Calculations on monoclinic RbAg3S2 (C2/m, No. 12) with r2SCAN yield a cell volume V of 557.3 Å³, a number of atoms in the cell of 24 and a volume per atom of 23.22 Å³.

Calculations on rhombohedral bismuth sulfide (R-3m, No. 166) with r2SCAN+D4 yield a cell volume V (hexagonal axes, Z = 3) of 395.9 Å³.